DFT results

[r2SCAN+rVV10] Hg2CdS3 (Cmc2_1, orthorhombic): energy above the convex hull = 32 meV/atom, E_coh per atom = 2.40 eV/atom, theoretical density = 6.64 g/cc, ΔEf with SOC = -0.398 eV/atom
[r2SCAN] ThVO4Br (C2/m, monoclinic): energy above the convex hull = 0.0 meV/atom, E_coh per atom = 6.36 eV/atom, theoretical density = 5.66 g/cc, ΔEf with SOC = -3.029 eV/atom
[r2SCAN+rVV10] C11H6ClMnO4S (P-1, triclinic): energy above the convex hull = 314 meV/atom, E_coh per atom = 5.26 eV/atom, theoretical density = 1.82 g/cc
[r2SCAN+rVV10] TlH4Cl (C2/m, monoclinic): energy above the convex hull = 59 meV/atom, E_coh per atom = 2.52 eV/atom, theoretical density = 4.07 g/cc, ΔEf with SOC = -0.319 eV/atom
[r2SCAN+rVV10] Rb3ZrS3 (C2/m, monoclinic): energy above the convex hull = 45 meV/atom, E_coh per atom = 4.05 eV/atom, theoretical density = 3.17 g/cc
[r2SCAN] NaSnO(AsO4) (C2/c, monoclinic): energy above the convex hull = 0.0 meV/atom, E_coh per atom = 4.43 eV/atom, theoretical density = 4.83 g/cc, ΔEf with SOC = -1.746 eV/atom
[r2SCAN] Ca2VH6 (Fm-3m, cubic): energy above the convex hull = 4 meV/atom, E_coh per atom = 3.08 eV/atom, theoretical density = 2.35 g/cc
[r2SCAN] BiAmO2Cl2 (P4mm, tetragonal): energy above the convex hull = 0.0 meV/atom, E_coh per atom = 4.33 eV/atom, theoretical density = 8.31 g/cc, ΔEf with SOC = -2.135 eV/atom
[r2SCAN] HgHfF6 (R-3, rhombohedral): energy above the convex hull = 44 meV/atom, E_coh per atom = 4.62 eV/atom, theoretical density = 6.29 g/cc, ΔEf with SOC = -3.097 eV/atom
[r2SCAN] kyanite-type Al2GeO5 (P-1, triclinic): energy above the convex hull = 0.0 meV/atom, E_coh per atom = 5.92 eV/atom, theoretical density = 4.43 g/cc
[r2SCAN+U+rVV10] Tl2CuMnBr5 (Cmc21): energy above the convex hull = 24 meV/atom, theoretical density = 6.03 g/cc, ΔEf with SOC = -0.874 eV/atom
[r2SCAN] low-temperature monoclinic barium bismuthate (P2_1/c, monoclinic): energy above the convex hull = 0.0 meV/atom, E_coh per atom = 4.56 eV/atom, theoretical density = 7.90 g/cc, ΔEf with SOC = -1.897 eV/atom; vs measured: BaBiO3 (orthorhombic): density = 7.88 g/cm³
[r2SCAN+rVV10] Cs2ScGaTe4 (Fddd): energy above the convex hull = 66 meV/atom, E_coh per atom = 3.48 eV/atom, theoretical density = 4.41 g/cc, ΔEf with SOC = -1.120 eV/atom
[r2SCAN] PbCuSF (P4/nmm, tetragonal): energy above the convex hull = 13 meV/atom, E_coh per atom = 3.83 eV/atom, theoretical density = 7.82 g/cc, ΔEf with SOC = -1.114 eV/atom
[r2SCAN+U] BaVO3 (Cm, monoclinic): energy above the convex hull = 67 meV/atom, theoretical density = 5.88 g/cc
[r2SCAN+U+rVV10] Mn2IBr3 (P-3m1): energy above the convex hull = 7 meV/atom, theoretical density = 4.56 g/cc, ΔEf with SOC = -1.142 eV/atom
[r2SCAN+rVV10] NaI·H2O (Pmma, orthorhombic): energy above the convex hull = 2 meV/atom, E_coh per atom = 3.25 eV/atom, theoretical density = 3.05 g/cc, ΔEf with SOC = -1.226 eV/atom
[r2SCAN] RuMo2S4 (P-1, triclinic): energy above the convex hull = 5 meV/atom, E_coh per atom = 5.03 eV/atom, theoretical density = 5.11 g/cc
[r2SCAN+U] Li2NiW2O8 (P-1): energy above the convex hull = 0.0 meV/atom, theoretical density = 7.04 g/cc
[r2SCAN+rVV10] C5H5Br3GaN (P2_1/c, monoclinic): energy above the convex hull = 138 meV/atom, E_coh per atom = 4.47 eV/atom, theoretical density = 2.69 g/cc
[r2SCAN+U+rVV10] KYVCl6 (P-31c, trigonal): energy above the convex hull = 27 meV/atom, theoretical density = 2.54 g/cc
[r2SCAN+U] CePu2O6 (P-3m1, trigonal): energy above the convex hull = 0.0 meV/atom, theoretical density = 10.07 g/cc
[r2SCAN+rVV10] TiS3 (titanium trisulfide) (P2_1/m, monoclinic): energy above the convex hull = 0.0 meV/atom, E_coh per atom = 4.70 eV/atom, theoretical density = 3.22 g/cc; vs measured: density = 3.22 g/cm³ (pycnometry)
[r2SCAN+rVV10] K4Si(P2S6)2 (C2/c, monoclinic): energy above the convex hull = 0.0 meV/atom, E_coh per atom = 3.68 eV/atom, theoretical density = 2.17 g/cc
[r2SCAN+rVV10] Rb2Sn2SeS2 (C2/m): energy above the convex hull = 52 meV/atom, E_coh per atom = 3.40 eV/atom, theoretical density = 4.26 g/cc, ΔEf with SOC = -0.898 eV/atom
[r2SCAN+rVV10] KNa2PuI6 (R3, rhombohedral): energy above the convex hull = 36 meV/atom, E_coh per atom = 3.03 eV/atom, theoretical density = 4.40 g/cc, ΔEf with SOC = -1.445 eV/atom
[r2SCAN+U] K2TlUBr6 (C2/m, monoclinic): energy above the convex hull = 56 meV/atom, theoretical density = 4.13 g/cc
[r2SCAN+U] ZnNiSnO(PO4)2 (Pnma, orthorhombic): energy above the convex hull = 68 meV/atom, theoretical density = 4.33 g/cc, ΔEf with SOC = -2.075 eV/atom
[r2SCAN] PrY3V4O16 (C222, orthorhombic): energy above the convex hull = 6 meV/atom, theoretical density = 4.38 g/cc
[r2SCAN+rVV10] KBa2PaS5 (Immm): energy above the convex hull = 60 meV/atom, E_coh per atom = 5.13 eV/atom, theoretical density = 4.04 g/cc, ΔEf with SOC = -2.068 eV/atom
[r2SCAN] Li3YSe3 (R-3, rhombohedral): energy above the convex hull = 24 meV/atom, E_coh per atom = 4.06 eV/atom, theoretical density = 3.72 g/cc
[r2SCAN] LiCaMgSiN3 (C2/m): energy above the convex hull = 3 meV/atom, E_coh per atom = 4.69 eV/atom, theoretical density = 2.90 g/cc